Calculated properties

distorted inverse spinel VCuLiO₄ by r2SCAN meta-GGA → lattice vibrational entropy at 50 K 5.6 J/(mol K), lattice vibrational entropy at 100 K 26.6 J/(mol K), lattice vibrational entropy at 200 K 79.8 J/(mol K), lattice vibrational entropy at 298 K 126.7 J/(mol K), lattice vibrational entropy at 600 K 230.3 J/(mol K), lattice vibrational entropy at 1000 K 314.3 J/(mol K)